DFT results

crystal & symmetry & system & theory & remark & result \\
\hline
triclinic C$_{8}$H$_{10}$FNO & P$\bar{1}$, no. 2 & - & r2SCAN+D3(BJ) & - & calculated lowest direct band-gap energy E$_{dir}$ 3.186 eV \\
Pb2Ti2O5 & P4/mmm & - & vdW-DF3-opt2 & - & D(E) averaged from about 0.2 eV below to about 0.2 eV above E$_{F}$ 0.339 states/eV per atom \\
monoclinic Rb$_{2}$ZrCl$_{2}$Br$_{4}$ & C2/m, no. 12 & in the unit cell of Rb$_{2}$TiCl$_{2}$Br$_{4}$ & r²SCAN & - & lowest optical phonon frequency at Γ (imaginary shown as negative) 18.57 cm-1; mean high-frequency relative permittivity 3.321; mean long-wavelength refractive index 1.823 \\
orthorhombic YCuO$_{3}$ & Pbcm, no. 57 & - & r²SCAN & - & mean force-constant self-term for Y 187 N/m; mean force-constant self-term for Cu 426 N/m; mean force-constant self-term for O 209 N/m \\
orthorhombic Ag$_{2}$PbGeS$_{4}$ & Ama2, no. 40 & - & r²SCAN & - & static relative permittivity 26.9 \\
Ba5V3O12F & P63/m & self-trapped electron & r²SCAN & - & energy gain upon self-trapping 0.89 eV; depth of the level below the bottom of the conduction band 1.94 eV; lattice distortion energy 1.05 eV; hopping activation energy E$_{a}$ 0.40 eV \\
monoclinic Zr$_{2}$NiGa$_{3}$ & Cm, no. 8 & - & r²SCAN & - & shortest Ni–Ga bond length 2.36 Å; Ga–Ga nearest-neighbor distance 2.51 Å; shortest Zr–Ga bond length 2.84 Å \\
orthorhombic La$_{2}$MgMnSe$_{5}$ & Cmc2$_{1}$, no. 36 & - & r²SCAN & - & magnesium electric field gradient (V$_{zz}$) -0.73 ×10²¹ V/m²; EFG asymmetry (Mg) 0.51; Mg quadrupolar coupling magnitude 3.52 MHz; highest Mg NQR frequency 1.01 MHz; manganese electric field gradient (V$_{zz}$) 4.35 ×10²¹ V/m²; EFG asymmetry (Mn) 0.11 \\
monoclinic HgZn$_{2}$CdSSe$_{3}$ & Cm, no. 8 & - & HSE06 & - & mean nearest-neighbour (NN) distance of zinc for a coordination number of 4 2.457 Å; mean nearest-neighbour (NN) distance of cadmium for a coordination number of 4 2.612 Å \\
orthorhombic stannous sulfide (SnS) & Pnma, no. 62 & uniaxial [001] strain of -1.2% & CHGNet 0.3.0 (machine-learned potential) & doubtful: it relaxed to a cell whose proportions differ from the given one's by over 8% & strain energy per atom 0.120 meV per atom; uniaxial stress (tension positive) -0.118 GPa \\
tetragonal Pb$_{4}$GeSTe$_{4}$ & I4mm, no. 107 & - & PET-OMat-S (machine-learned potential) & without LO-TO splitting & top zone-centre optical mode 272 cm-1 \\
Ruddlesden-Popper BaLa$_{2}$Fe$_{2}$O$_{7}$ & - & - & HSE06 & - & calculated band-gap energy 3.73 eV \\
orthorhombic GeSeS$_{2}$ & P2$_{1}$2$_{1}$2$_{1}$, no. 19 & - & r²SCAN & - & calculated band-gap energy 1.74 eV \\
monoclinic Ag$_{2}$Ga$_{2}$STe$_{3}$ & C2, no. 5 & external pressure of 1.5 GPa & LDA & - & lowest optical phonon frequency at Γ (imaginary shown as negative) 22.55 cm-1 \\
MgB4 & Pnma & (001) surface & LDA & - & surface energy 2.72 J/m^2 \\
tetragonal DyCuOSe & P4/nmm, no. 129 & electron transport & r2SCAN+SOC & - & Seebeck coefficient α for a doping density of 1e+18/cm³ at 900 K -483 μV K⁻¹; Seebeck coefficient α for a doping density of 1e+19/cm³ at 900 K -290 μV K⁻¹; Seebeck coefficient α for a doping density of 1e+20/cm³ at 900 K -135 μV K⁻¹ \\
rhombohedral BaCaBiBr & R$\bar{3}$m, no. 166 & ε = -4.5% along [1$\bar{1}$00], all other strain components zero & WC & - & orientationally averaged effective hole mass (harmonic average) 1.080 m₀ \\
tetragonal Ca$_{3}$Ga$_{2}$O$_{6}$ & I4/mmm, no. 139 & uniaxial [100] strain of -1% & SCAN & - & calculated lowest direct band-gap energy E$_{dir}$ 3.005 eV \\
HfNbCSb & P63mc & - & r2SCAN+rVV10 & - & D(E) averaged from about 0.2 eV below to about 0.2 eV above E$_{F}$ 0.267 states/eV per atom \\
Ag2BiCl5 & C2/c & - & r2SCAN+rVV10 & - & energy above the ground-state hull 24 meV per atom; atomisation energy per atom 2.86 eV atom⁻¹; density 4.86 g cm⁻³; formation energy per atom including spin-orbit coupling -0.872 eV atom⁻¹ \\
tetragonal KCoO$_{2}$ & P4/nmm, no. 129 & at a temperature of 600 K & r2SCAN+U & - & lattice thermal conductivity along the a axis within a single 100 nm grain 4.2 W/m·K; intragranular κ$_{lat}$ along the b axis (grain size 100 nm) 4.2 W/m·K; c-axis κ$_{ph}$ within one 100 nm crystallite 1.9 W/m·K \\
triclinic trizinc bis(orthophosphate) (Zn$_{3}$(PO$_{4}$)$_{2}$) & P$\bar{1}$, no. 2 & - & HSE06 & - & calculated smallest valence-to-conduction band separation at the same k-point 5.54 eV \\
monoclinic ZrAs$_{2}$Se$_{5}$ & C2/m, no. 12 & - & r2SCAN+rVV10 & - & density 5.25 g cm⁻³; energy relative to competing phases 79 meV per atom; atomisation energy per atom 3.80 eV atom⁻¹ \\
Sc2Zr4Ge3C3 & C2/c & - & r²SCAN & - & unscreened plasma frequency 2.84 eV; Fermi velocity v$_{F}$ (rms) 4.48 ×10⁵ m/s; λ × ρ$_{0}$ 28.0 ×10⁻¹⁶ Ω m²; lowest Drude plasma frequency 1.70 eV; largest principal plasma frequency 3.29 eV; product of bulk resistivity and mean free path (ρ$_{0λ}$) along the optimal axis 21.3 ×10⁻¹⁶ Ω m² \\